Task: estimate the SOGGA result for ordered ZrSe0.5S0.5 (space group Imma) (remark: doubtful).
Answer: E_mix (ref. ZrS and ZrSe, both P4/nmm) 28.39 meV/atom